First-principles data

Tl6SBr4 [P4/mnc] by r²SCAN+rVV10 => in-plane (ab) hole effective mass 0.94 m0, effective mass of holes in the c direction 0.14 m0
(110) Nb2Rh2GaSb surface [I-42d], Nb2Rh2GaSb-terminated, with Nb2Rh2GaSb beneath, from the bulk band edges by HSE => surface electron affinity χ 3.58 eV
Zn4Ga2Al3 [P3m1] by r²SCAN => width of the hyperbolic frequency range 0.00 eV, average interband ε₂ between 800 and 2500 nm 88
Sc2WC3 [Pbam] by r²SCAN => interband part of Im ε(ω) at a photon energy of 3 eV 10, interband part of Im ε(ω) at a photon energy of 5 eV 8.7
Ruddlesden-Popper Sr3Fe2O6 by r²SCAN+U => maximum magnetic moment on an individual atom 3.73 μB, net magnetization 0.00 T, energy change from FM to the most stable non-FM ordering -203 meV per magnetic atom
Sr3Ge2P4 [P21/c], evaluated at temperature T = 600 K by r²SCAN+rVV10 => cubic force at classical thermal amplitudes (% of harmonic) 26, four-phonon scattering as a percentage of all scattering of heat-carrying phonons 8, wave-like tunneling share of κL in percent 14
P63/mmc Mo2GaC(10-10) on P63/mmc ScAl3C3(0001) by r²SCAN+rVV10 => minimum interfacial distance 2.04 Å, interface dipole 2.08 eV
Cs8CmO6 [P-1] by r²SCAN+rVV10 => average Bader volume of Cs 36.3 Å³, mean Bader volume per curium atom 16.7 Å³, average Bader volume of O 16.9 Å³
C22H22N4NiO4 [P-1] by r²SCAN+rVV10 => average Bader volume of N 17.8 Å³, average Bader volume of H 6.6 Å³, average Bader volume of Ni 8.8 Å³, average Bader volume of C 10.2 Å³, average Bader volume of O 13.8 Å³
TiS3 [Cmcm], holes by r²SCAN+SOC (remark: The undoped crystal's own electrons and holes change the coefficient by 10 μV/K or more up to 10¹⁹ per cm³ at 600 K and up to 10¹⁹ at 900 K, and the second set's often at heavier doping and lower temperature too. Those values hang on the gap, and on giving electrons and holes the same relaxation time. r2SCAN usually makes a gap too narrow. HSE06 gives these bands a gap of 1.00 eV) => S at carrier concentration 1e+18 cm⁻³ and T = 300 K 477 uV/K, S at carrier concentration 1e+19 cm⁻³ and T = 300 K 283 uV/K, S at carrier concentration 1e+20 cm⁻³ and T = 300 K 115 uV/K, S at carrier concentration 1e+21 cm⁻³ and T = 300 K 53 uV/K
MoWAu10 [C2/m] by HSE (remark: doubtful: the cells may be in different spin or electronic states, so their differences needn't come from the stated change) => E_mix (ref. WAu5 and MoAu5, both Cmmm) -26.89 meV per atom
ThRh2B2C [I4/mmm], mobile holes (h⁺) by r²SCAN+SOC (remark: The undoped crystal's own electrons and holes change the coefficient by 10 μV/K or more up to 10²¹ per cm³ at 300 K, up to 10²¹ at 600 K and up to 10²¹ at 900 K, and the second set's often at heavier doping and lower temperature too. Those values, of which some even have their sign reversed, hang on the overlap, and on giving electrons and holes the same relaxation time. r2SCAN can close a real gap) => maximum PF/τ at 300 K 0.069 ×10¹⁰ W/(m K² s)